{"compound": "Ca2Ni3RuP4", "space_group": "No. 115", "method": "DFT (r2SCAN)", "mean Bader charge (Ca) [e]": 1.38, "mean Bader charge (Ni) [e]": -0.05, "mean Bader charge (Ru) [e]": -0.18, "mean Bader charge (P) [e]": -0.61}
{"compound": "Ag3SbS4", "space_group": "Pmn21", "method": "DFT (r2SCAN)", "bulk modulus [GPa]": 51}
{"compound": "Ta4FeRu3", "space_group": "No. 139", "method": "DFT (r2SCAN)", "field gradient Vzz (Ta) [×10²¹ V/m²]": -3.26, "field gradient's asymmetry (Ta)": 0.92, "quadrupole coupling size (Ta) [MHz]": 250, "highest NQR line (Ta) [MHz]": 48.8, "field gradient Vzz (Fe) [×10²¹ V/m²]": 0.97, "field gradient's asymmetry (Fe)": 0.00}
{"compound": "ScCuO2", "space_group": "No. 113", "method": "r2SCAN+D3(BJ)", "remark": "doubtful", "mean electronic relative permittivity": 6.482, "long-wavelength refractive index (mean over directions)": 2.546}
{"compound": "TiMo3Fe8", "space_group": "No. 156", "method": "DFT (r2SCAN)", "mean Bader basin volume (Ti) [Å³]": 10.1, "mean Bader basin volume (Mo) [Å³]": 16.3, "mean Bader basin volume (Fe) [Å³]": 12.3}
{"compound": "MgTe", "space_group": "R-3m", "method": "r2SCAN+rVV10", "elastic constant (C11) [GPa]": 55.7, "elastic constant (C12) [GPa]": 29.9, "elastic constant (C13) [GPa]": 5.5, "elastic constant (C33) [GPa]": 20.7, "elastic constant (C44) [GPa]": 5.1, "elastic constant (C14) [GPa]": -3.2}
{"compound": "La8ZnIn2", "space_group": "C2/m", "method": "DFT (r2SCAN)", "nearest neighbours (La–Zn) [Å]": 3.10, "nearest neighbours (La–La) [Å]": 3.22, "nearest neighbours (La–In) [Å]": 3.35}
{"compound": "Fm-3m RbI(100) on Pmc21 AlGaN2(010) [wurtzite (10-10)]", "method": "r2SCAN+rVV10", "work of separation [J/m²]": 0.69, "shortest distance across [Å]": 2.84, "interface dipole [eV]": -1.51}
{"compound": "BaTi4O9", "space_group": "No. 59", "system": "oxygen-site nitrogen, 4e (0.25, 0.6, 0.94)", "method": "r2SCAN with HSE06 band edges", "unpaired electrons (charge +2)": 1, "unpaired electrons (charge +1)": 0.00, "unpaired electrons (charge -1)": 0.00}
{"compound": "ordered Sr0.5Ca0.5Au5", "space_group": "No. 47", "method": "DFT (r2SCAN)", "quadrupole coupling size (Ca) [MHz]": 2.71, "highest NQR line (Ca) [MHz]": 0.580}
{"compound": "C26H20B2Br2N4O4", "space_group": "P-1", "method": "hybrid DFT (HSE06)", "theoretical band gap [eV]": 1.86}
{"compound": "Pmn21 AgCu2PS4(010) on Pnma BaH2(100)", "method": "r2SCAN+rVV10 with HSE06 band edges", "valence offset (film less substrate) [eV]": 0.74}
{"compound": "V7S8", "space_group": "No. 2", "system": "temperature: 600 K", "method": "DFT (r2SCAN)", "frequency below which heat is carried in 100 nm grains (50%) [cm-1]": 83, "frequency below which heat is carried in 100 nm grains (90%) [cm-1]": 163}
{"compound": "C46H44N6Se2", "space_group": "P-1", "method": "DD-RSH-CAM", "theoretical band gap [eV]": 1.80}
{"compound": "RbHgBiBr6", "space_group": "No. 149", "method": "DFT (PBEsol)", "elastic constant C44 [GPa]": 4.31, "Poisson's ratio (Hill average)": 0.348, "longitudinal speed of sound in a polycrystal [km/s]": 1.827, "transverse speed of sound in a polycrystal [km/s]": 0.883, "elastic Debye temperature [K]": 87.63}
{"compound": "C40H34N4", "space_group": "P-1", "method": "r2SCAN+rVV10", "energy above hull [meV/atom]": 186, "cohesive energy [eV/atom]": 5.20, "density [g/cm³]": 1.36}
{"compound": "Sc4MgPd3", "space_group": "No. 123", "method": "DFT (r2SCAN)", "states at the Fermi level [per eV per atom]": 0.65}
{"compound": "molysite (FeCl3)", "system": "temperature: 600 K", "method": "r2SCAN+U+rVV10", "frequency below which heat is carried (50%) [cm-1]": 49, "frequency below which heat is carried (90%) [cm-1]": 133}
{"compound": "LaZn2", "space_group": "No. 227", "method": "DFT (r2SCAN)", "states at the Fermi level [per eV per atom]": 0.41}
{"compound": "K3Sc2USe6", "space_group": "No. 12", "method": "hybrid DFT (HSE06)", "theoretical band gap [eV]": 1.12}
{"compound": "CaTi2O5", "space_group": "No. 63", "method": "DFT (r2SCAN)", "electron density of states mass [m_e]": 2.6, "effective density of conduction states at 300 K [per cm³]": 1.1e+20, "distance to the next conduction band [eV]": 0.40, "hole mass [m_e]": 2.1, "hole density of states mass [m_e]": 2.6, "effective density of valence states at 300 K [per cm³]": 1.1e+20}
{"compound": "C12H28N6NiS2", "space_group": "No. 2", "method": "r2SCAN+rVV10", "energy of formation [eV per atom]": -0.15}
{"compound": "LiAuGa2Te4", "space_group": "No. 82", "method": "AMSET without the carriers' screening of phonons (r2SCAN's bands fitted to HSE06's, with spin-orbit coupling)", "Seebeck coefficient with 10¹⁹ electrons per cm³ at 600 K by AMSET [μV/K]": -166, "rate at which polar phonons scatter electrons in the pure crystal at 600 K [per ps]": 40.7, "share of polar phonons in the pure crystal's scattering of electrons at 600 K [%]": 92, "conductivity with 10¹⁹ electrons per cm³ at 600 K by AMSET [S/cm]": 241}
{"compound": "Sb8S9", "space_group": "No. 166", "method": "r2SCAN+rVV10", "remark": "has imaginary modes; without LO-TO splitting", "top optical phonon [cm⁻¹]": 283}